Calculated properties

crystal, space group, functional, result
monoclinic Ni5O6, "C2/m, no. 12", r²SCAN, cell volume V (Z = 2) 208.3 Å³
tetragonal Ni2PtTa, "I4/mmm, no. 139", GGA-PBEsol, cell volume V (Z = 2) 105.2 Å³
hcp tin, "P63/mmc, no. 194", PET-MAD-S 1.6 (machine-learned potential), cell volume V (2 atoms) 54.15 Å³
orthorhombic caesium metavanadate (CsVO3), "Pbcm, no. 57", BEEF-vdW, cell volume V (Z = 4) 430.6 Å³; volume per atom 21.53 Å³
Y2Zn2Pb, P4/mbm, PET-OMAD-S (machine-learned potential), cell volume V (10 atoms) 225.5 Å³
monoclinic Al4SrS7, "C2/c, no. 15", r2SCAN+rVV10, cell volume V 1153 Å³; number of formula units Z 4
HfSi2GeO8, P-1, GGA-PBEsol, cell volume V (12 atoms) 110.9 Å³
orthorhombic Al3NiSi2O10, "Pca21, no. 29", r²SCAN, cell volume V (64 atoms) 673.3 Å³